Simulation summary

Calculations on monoclinic Ga2SSe2 (C2/m) with PBEsol yield a unit cell volume (20 atoms) of 424.4 Å³.
Calculations on zincblende HgTe with PBE+D3(BJ) yield a cell volume of 280.3 Å³, a number of formula units Z of 4 and a volume per atom of 35.04 Å³.
Calculations on YFe2Sn2 (I4/mmm) with r2SCAN yield a volume of the conventional unit cell (10 atoms) of 204.8 Å³.
With LDA, we obtain for orthorhombic MoNb (Cmmm) a cell volume V (Z = 2) of 63.56 Å³ and a volume per atom of 15.89 Å³.
Calculations on Ni2AgPt4 (Imm2) with PBEsol yield a cell volume V (14 atoms) of 197.0 Å³ and a volume per atom of 14.07 Å³.
Calculations on orthorhombic Au2Li2Mg6Ba (Amm2) with PBEsol yield a unit cell volume (Z = 2) of 504.9 Å³.
Calculations on cubic PtMgLiSb (F-43m) with BLYP yield a conventional cell volume (Z = 4) of 297.1 Å³.
Calculations on trigonal BeTl2F4 (P-3m1) with r2SCAN yield a cell volume (14 atoms) of 239.7 Å³.